Simulation summary

[PBEsol] LuBSe3 (R-3c): zero-frequency electronic refractive index (directional average) = 2.728
[PBEsol] ordered AlP0.5As0.5 (I-42d): zero-frequency electronic refractive index (directional average) = 2.988